crystal  space group  case  theory  result
Ruddlesden-Popper Sr2TiO4  I4/mmm  neutral Sr vacancy, Sr-rich  DFT (r2SCAN)  change in total magnetization 0.0 μB
C16H40Br6Mg4O5  No. 82  -  hybrid DFT (HSE06)  calculated smallest valence-to-conduction band separation at the same k-point 6.48 eV; calculated Eg (with SOC) 6.44 eV
La8Mg2Ag  C2/m  -  DFT (r2SCAN)  ε1 at 633 nm -14; imaginary relative permittivity (2nk) at 633 nm 22
Na2ReF6  No. 136  -  hybrid DFT (HSE06)  calculated smallest valence-to-conduction band separation at the same k-point 5.43 eV